Task: estimate the r²SCAN with HSE06 band edges result for a F-on-O substitution in Bi2MgO4 (No. 12) (4i position, fractional coordinates 0.38, 0, 0.55).
Answer: 0–0 transition energy for hole capture starting from charge state 0 3.02 eV, d_FC (hole capture, initial charge state 0) 1.10 eV, mean phonon energy ħω for hole capture at q = 0 35 meV, lower limit of the Huang-Rhys parameter for hole capture at q = 0 31.0, classical nonradiative hole-trapping barrier (defect charge 0 before capture) 0.84 eV and emission peak energy for radiative hole capture in charge state 0 1.92 eV

Task: estimate the r²SCAN+rVV10 with HSE06 band edges result for a Pd self-interstitial in PdSe2O5 (No. 15).
Answer: zero-phonon line for electron capture in charge state +1 1.57 eV, Franck–Condon relaxation energy on electron trapping by the +1 charge state 0.52 eV, mean energy of the phonons coupled to electron capture by a center of charge +1 37 meV, photoluminescence peak energy for radiative recombination of a conduction-band electron with the defect in charge state +1 1.04 eV and full width at half maximum of the emission band at 300 K for electron capture at charge +1 0.42 eV

Q: What does r²SCAN with HSE06 band edges give for Al on Si's site in MgAl2SiN4 (I-42m) (remark: further charges may be stable)?
A: The zero-phonon line for electron capture in charge state 0 is 3.24 eV, the Franck–Condon relaxation energy on electron trapping by the 0 charge state is 0.72 eV, the mean energy of the phonons coupled to electron capture by a center of charge 0 is 76 meV, the lower bound on the HR factor for electron capture at charge 0 is 9.6, the classical electron capture barrier for charge state 0 is 2.20 eV and the photoluminescence peak energy for radiative recombination of a conduction-band electron with the defect in charge state 0 is 2.52 eV.

Q: What does r²SCAN+rVV10 with HSE06 band edges give for a Sb-on-S antisite defect in La3SbS6 (No. 36) (Wyckoff position 8b at (0.16, 0.24, 0.78)) (remark: further charges may be stable)?
A: The 0–0 transition energy for hole capture starting from charge state -1 is 1.00 eV, the d_FC (hole capture, initial charge state -1) is 0.48 eV, the mean phonon energy ħω for hole capture at q = -1 is 20 meV, the classical nonradiative hole-trapping barrier (defect charge -1 before capture) is 0.14 eV, the emission peak energy for radiative hole capture in charge state -1 is 0.52 eV and the emission FWHM at 300 K for hole capture in charge state -1 is 0.38 eV.

Q: What does r²SCAN with HSE06 band edges give for a P-on-O substitution in cubic scandium(III) oxide (remark: further charges may be stable)?
A: The 0–0 transition energy for hole capture starting from charge state -1 is 3.32 eV, the d_FC (hole capture, initial charge state -1) is 0.94 eV, the mean phonon energy ħω for hole capture at q = -1 is 65 meV, the lower limit of the Huang-Rhys parameter for hole capture at q = -1 is 14.5, the classical nonradiative hole-trapping barrier (defect charge -1 before capture) is 1.51 eV and the emission peak energy for radiative hole capture in charge state -1 is 2.38 eV.

Task: estimate the r²SCAN with HSE06 band edges result for a Eu-on-Ba substitution in mazorite (tribarium phosphate) (Wyckoff site 3a, x = 0, y = 0, z = 0).
Answer: zero-phonon line for electron capture in charge state +1 4.49 eV, Franck–Condon relaxation energy on electron trapping by the +1 charge state 1.04 eV, mean energy of the phonons coupled to electron capture by a center of charge +1 59 meV, lower bound on the HR factor for electron capture at charge +1 17.4, classical electron capture barrier for charge state +1 2.87 eV and photoluminescence peak energy for radiative recombination of a conduction-band electron with the defect in charge state +1 3.45 eV

Task: estimate the r²SCAN with HSE06 band edges result for N vacancy in AlN (P42/mnm).
Answer: 0–0 transition energy for hole capture starting from charge state 0 4.09 eV, d_FC (hole capture, initial charge state 0) 0.88 eV, mean phonon energy ħω for hole capture at q = 0 64 meV, lower limit of the Huang-Rhys parameter for hole capture at q = 0 13.7, classical nonradiative hole-trapping barrier (defect charge 0 before capture) 2.93 eV and emission peak energy for radiative hole capture in charge state 0 3.21 eV

Q: What does r²SCAN with HSE06 band edges give for a F-on-O substitution in InSiO3 (No. 162)?
A: The 0–0 transition energy for hole capture starting from charge state 0 is 3.25 eV, the d_FC (hole capture, initial charge state 0) is 1.25 eV, the mean phonon energy ħω for hole capture at q = 0 is 40 meV, the classical nonradiative hole-trapping barrier (defect charge 0 before capture) is 0.80 eV, the emission peak energy for radiative hole capture in charge state 0 is 2.00 eV and the emission FWHM at 300 K for hole capture in charge state 0 is 0.65 eV.

Q: What does r²SCAN+rVV10 with HSE06 band edges give for a Ba self-interstitial in BaThBr6 (No. 51) (remark: further charges may be stable)?
A: The 0–0 transition energy for hole capture starting from charge state +1 is 3.03 eV, the d_FC (hole capture, initial charge state +1) is 0.57 eV, the mean phonon energy ħω for hole capture at q = +1 is 18 meV, the lower limit of the Huang-Rhys parameter for hole capture at q = +1 is 31.4, the classical nonradiative hole-trapping barrier (defect charge +1 before capture) is 2.68 eV and the emission peak energy for radiative hole capture in charge state +1 is 2.46 eV.

Task: estimate the HSE06 result for a Ti-on-Zr substitution in polar orthorhombic zirconium oxide.
Answer: 0–0 transition energy for hole capture starting from charge state -1 3.66 eV, d_FC (hole capture, initial charge state -1) 1.09 eV, mean phonon energy ħω for hole capture at q = -1 70 meV, lower limit of the Huang-Rhys parameter for hole capture at q = -1 15.6, classical nonradiative hole-trapping barrier (defect charge -1 before capture) 1.52 eV and emission peak energy for radiative hole capture in charge state -1 2.57 eV

Q: What does r²SCAN with HSE06 band edges give for a Cl-on-O substitution in ScVO2(SeO3)2 (No. 14) (4e site (0.42, 0.06, 0.13))?
A: The zero-phonon line for electron capture in charge state +1 is 2.12 eV, the Franck–Condon relaxation energy on electron trapping by the +1 charge state is 0.81 eV, the mean energy of the phonons coupled to electron capture by a center of charge +1 is 72 meV, the lower bound on the HR factor for electron capture at charge +1 is 11.3, the classical electron capture barrier for charge state +1 is 0.53 eV and the photoluminescence peak energy for radiative recombination of a conduction-band electron with the defect in charge state +1 is 1.31 eV.

Task: estimate the r²SCAN+rVV10 with HSE06 band edges result for Mg vacancy in MgCd2Te3 (Cc) (remark: further charges may be stable).
Answer: zero-phonon line for electron capture in charge state -1 1.15 eV, Franck–Condon relaxation energy on electron trapping by the -1 charge state 0.29 eV, mean energy of the phonons coupled to electron capture by a center of charge -1 16 meV, lower bound on the HR factor for electron capture at charge -1 18.6, classical electron capture barrier for charge state -1 0.63 eV and photoluminescence peak energy for radiative recombination of a conduction-band electron with the defect in charge state -1 0.86 eV

Q: What does r²SCAN with HSE06 band edges give for an Y-on-W antisite defect in YWN3 (No. 11) (remark: further charges may be stable)?
A: The 0–0 transition energy for hole capture starting from charge state -3 is 1.24 eV, the d_FC (hole capture, initial charge state -3) is 0.41 eV, the mean phonon energy ħω for hole capture at q = -3 is 36 meV, the lower limit of the Huang-Rhys parameter for hole capture at q = -3 is 11.4, the classical nonradiative hole-trapping barrier (defect charge -3 before capture) is 0.41 eV and the emission peak energy for radiative hole capture in charge state -3 is 0.83 eV.

Q: What does r²SCAN with HSE06 band edges give for a Si self-interstitial in titanium orthosilicate (No. 216) (remark: further charges may be stable)?
A: The zero-phonon line for electron capture in charge state +2 is 3.49 eV, the Franck–Condon relaxation energy on electron trapping by the +2 charge state is 1.21 eV, the photoluminescence peak energy for radiative recombination of a conduction-band electron with the defect in charge state +2 is 2.28 eV and the full width at half maximum of the emission band at 300 K for electron capture at charge +2 is 0.68 eV.

Q: What does r²SCAN+rVV10 with HSE06 band edges give for Al on Y's site in Ba2YAlSe5 (P-1)?
A: The zero-phonon line for electron capture in charge state +1 is 2.22 eV, the Franck–Condon relaxation energy on electron trapping by the +1 charge state is 0.81 eV, the mean energy of the phonons coupled to electron capture by a center of charge +1 is 22 meV, the lower bound on the HR factor for electron capture at charge +1 is 36.6, the classical electron capture barrier for charge state +1 is 0.62 eV and the photoluminescence peak energy for radiative recombination of a conduction-band electron with the defect in charge state +1 is 1.41 eV.

Task: estimate the r²SCAN+rVV10 with HSE06 band edges result for a Li-on-Mg substitution in MgZnSe2 (No. 122) (remark: further charges may be stable).
Answer: zero-phonon line for electron capture in charge state 0 2.42 eV, Franck–Condon relaxation energy on electron trapping by the 0 charge state 0.46 eV, mean energy of the phonons coupled to electron capture by a center of charge 0 27 meV, lower bound on the HR factor for electron capture at charge 0 17.4, classical electron capture barrier for charge state 0 2.06 eV and photoluminescence peak energy for radiative recombination of a conduction-band electron with the defect in charge state 0 1.96 eV

Q: What does r²SCAN with HSE06 band edges give for a F-on-O substitution in strontium peroxide (No. 15)?
A: The zero-phonon line for electron capture in charge state 0 is 3.45 eV, the Franck–Condon relaxation energy on electron trapping by the 0 charge state is 1.45 eV, the mean energy of the phonons coupled to electron capture by a center of charge 0 is 34 meV, the lower bound on the HR factor for electron capture at charge 0 is 42.6, the classical electron capture barrier for charge state 0 is 0.69 eV and the photoluminescence peak energy for radiative recombination of a conduction-band electron with the defect in charge state 0 is 2.00 eV.

Task: estimate the r²SCAN with HSE06 band edges result for the Pt vacancy in PtSi3P2 (No. 1) (Wyckoff site 1a, x = 0, y = 0, z = 0).
Answer: 0–0 transition energy for hole capture starting from charge state -1 0.57 eV, d_FC (hole capture, initial charge state -1) 0.22 eV, mean phonon energy ħω for hole capture at q = -1 27 meV, lower limit of the Huang-Rhys parameter for hole capture at q = -1 8.4, classical nonradiative hole-trapping barrier (defect charge -1 before capture) 0.13 eV and emission peak energy for radiative hole capture in charge state -1 0.35 eV

Task: estimate the r²SCAN with HSE06 band edges result for a F-on-O substitution in calcium peroxide (No. 15).
Answer: zero-phonon line for electron capture in charge state 0 3.46 eV, Franck–Condon relaxation energy on electron trapping by the 0 charge state 1.35 eV, mean energy of the phonons coupled to electron capture by a center of charge 0 49 meV, lower bound on the HR factor for electron capture at charge 0 27.6, classical electron capture barrier for charge state 0 0.83 eV and photoluminescence peak energy for radiative recombination of a conduction-band electron with the defect in charge state 0 2.11 eV

Task: estimate the r²SCAN with HSE06 band edges result for interstitial Ni in Ni2Sc2O7 (Fd-3m) (remark: further charges may be stable).
Answer: zero-phonon line for electron capture in charge state +3 1.34 eV, Franck–Condon relaxation energy on electron trapping by the +3 charge state 0.30 eV, mean energy of the phonons coupled to electron capture by a center of charge +3 57 meV, photoluminescence peak energy for radiative recombination of a conduction-band electron with the defect in charge state +3 1.04 eV and full width at half maximum of the emission band at 300 K for electron capture at charge +3 0.34 eV

Q: What does r²SCAN with HSE06 band edges give for B vacancy in zinc-blende BP (F-43m) (remark: further charges may be stable)?
A: The 0–0 transition energy for hole capture starting from charge state -1 is 1.03 eV, the d_FC (hole capture, initial charge state -1) is 0.09 eV, the mean phonon energy ħω for hole capture at q = -1 is 77 meV, the lower limit of the Huang-Rhys parameter for hole capture at q = -1 is 1.2, the classical nonradiative hole-trapping barrier (defect charge -1 before capture) is 2.39 eV and the emission peak energy for radiative hole capture in charge state -1 is 0.94 eV.

Task: estimate the r²SCAN with HSE06 band edges result for the Se vacancy in Ag2AlBSe4 (No. 82).
Answer: 0–0 transition energy for hole capture starting from charge state -1 1.70 eV, d_FC (hole capture, initial charge state -1) 0.36 eV, mean phonon energy ħω for hole capture at q = -1 34 meV, lower limit of the Huang-Rhys parameter for hole capture at q = -1 10.4, classical nonradiative hole-trapping barrier (defect charge -1 before capture) 1.27 eV and emission peak energy for radiative hole capture in charge state -1 1.34 eV

Q: What does r²SCAN with HSE06 band edges give for a H-on-O substitution in α-aluminium oxide (remark: further charges may be stable)?
A: The 0–0 transition energy for hole capture starting from charge state 0 is 7.04 eV, the d_FC (hole capture, initial charge state 0) is 1.96 eV, the mean phonon energy ħω for hole capture at q = 0 is 113 meV, the lower limit of the Huang-Rhys parameter for hole capture at q = 0 is 17.4, the classical nonradiative hole-trapping barrier (defect charge 0 before capture) is 3.30 eV and the emission peak energy for radiative hole capture in charge state 0 is 5.08 eV.

Q: What does r²SCAN with HSE06 band edges give for a N-on-O substitution in aragonite calcium carbonate (No. 62) (8d: 0.09, 0.03, 0.82) (remark: further charges may be stable)?
A: The zero-phonon line for electron capture in charge state 0 is 3.45 eV, the Franck–Condon relaxation energy on electron trapping by the 0 charge state is 1.41 eV, the mean energy of the phonons coupled to electron capture by a center of charge 0 is 87 meV, the lower bound on the HR factor for electron capture at charge 0 is 16.1, the classical electron capture barrier for charge state 0 is 0.74 eV and the photoluminescence peak energy for radiative recombination of a conduction-band electron with the defect in charge state 0 is 2.04 eV.

Task: estimate the r²SCAN with HSE06 band edges result for an Al-on-Zn substitution in Ba2ZnN2 (No. 139).
Answer: 0–0 transition energy for hole capture starting from charge state 0 0.98 eV, d_FC (hole capture, initial charge state 0) 0.54 eV, mean phonon energy ħω for hole capture at q = 0 47 meV, lower limit of the Huang-Rhys parameter for hole capture at q = 0 11.5, classical nonradiative hole-trapping barrier (defect charge 0 before capture) 0.09 eV and emission peak energy for radiative hole capture in charge state 0 0.45 eV

Q: What does r²SCAN with HSE06 band edges give for C on O's site in Na3AgO2 (Ibam)?
A: The zero-phonon line for electron capture in charge state +1 is 1.25 eV, the Franck–Condon relaxation energy on electron trapping by the +1 charge state is 0.60 eV, the mean energy of the phonons coupled to electron capture by a center of charge +1 is 101 meV, the lower bound on the HR factor for electron capture at charge +1 is 5.9, the classical electron capture barrier for charge state +1 is 0.18 eV and the photoluminescence peak energy for radiative recombination of a conduction-band electron with the defect in charge state +1 is 0.66 eV.

Task: estimate the r²SCAN with HSE06 band edges result for Yb on Ag's site in AgZn2AlS4 (I-42m).
Answer: zero-phonon line for electron capture in charge state +2 2.44 eV, Franck–Condon relaxation energy on electron trapping by the +2 charge state 0.12 eV, photoluminescence peak energy for radiative recombination of a conduction-band electron with the defect in charge state +2 2.32 eV and full width at half maximum of the emission band at 300 K for electron capture at charge +2 0.19 eV

Task: estimate the r²SCAN with HSE06 band edges result for a P-on-Si substitution in Pr5Si2O8(SeO3)3F (No. 2) (2i position, fractional coordinates 0.12, 0.72, 0.38).
Answer: 0–0 transition energy for hole capture starting from charge state 0 3.73 eV, d_FC (hole capture, initial charge state 0) 2.28 eV, mean phonon energy ħω for hole capture at q = 0 39 meV, lower limit of the Huang-Rhys parameter for hole capture at q = 0 58.8, classical nonradiative hole-trapping barrier (defect charge 0 before capture) 0.23 eV and emission peak energy for radiative hole capture in charge state 0 1.45 eV

Q: What does r²SCAN with HSE06 band edges give for Si on As's site in AuAsO4 (C2/c)?
A: The zero-phonon line for electron capture in charge state 0 is 2.13 eV, the Franck–Condon relaxation energy on electron trapping by the 0 charge state is 0.28 eV, the mean energy of the phonons coupled to electron capture by a center of charge 0 is 55 meV, the lower bound on the HR factor for electron capture at charge 0 is 5.0, the classical electron capture barrier for charge state 0 is 3.11 eV and the photoluminescence peak energy for radiative recombination of a conduction-band electron with the defect in charge state 0 is 1.86 eV.

Q: What does r²SCAN+rVV10 with HSE06 band edges give for a C-on-Sb substitution in Li2Ba2SbAs (No. 187)?
A: The 0–0 transition energy for hole capture starting from charge state -1 is 0.68 eV, the d_FC (hole capture, initial charge state -1) is 0.39 eV, the mean phonon energy ħω for hole capture at q = -1 is 25 meV, the lower limit of the Huang-Rhys parameter for hole capture at q = -1 is 15.6 and the classical nonradiative hole-trapping barrier (defect charge -1 before capture) is 0.05 eV.

Task: estimate the r²SCAN+rVV10 with HSE06 band edges result for a Te self-interstitial in In2Te2Se (No. 9).
Answer: zero-phonon line for electron capture in charge state +1 0.96 eV, Franck–Condon relaxation energy on electron trapping by the +1 charge state 0.24 eV, mean energy of the phonons coupled to electron capture by a center of charge +1 13 meV, lower bound on the HR factor for electron capture at charge +1 18.4, classical electron capture barrier for charge state +1 0.54 eV and photoluminescence peak energy for radiative recombination of a conduction-band electron with the defect in charge state +1 0.72 eV

Q: What does r²SCAN+rVV10 with HSE06 band edges give for a Co-on-Sc substitution in YScSe3 (No. 12) (Wyckoff site 2a, x = 0, y = 0, z = 0)?
A: The zero-phonon line for electron capture in charge state 0 is 0.88 eV, the Franck–Condon relaxation energy on electron trapping by the 0 charge state is 0.40 eV, the mean energy of the phonons coupled to electron capture by a center of charge 0 is 22 meV, the lower bound on the HR factor for electron capture at charge 0 is 18.1, the classical electron capture barrier for charge state 0 is 0.15 eV and the photoluminescence peak energy for radiative recombination of a conduction-band electron with the defect in charge state 0 is 0.48 eV.